First-principles data

Ru2CoNb (space group P4/mmm) / r2SCAN / net magnetic moment 0.00 μB/atom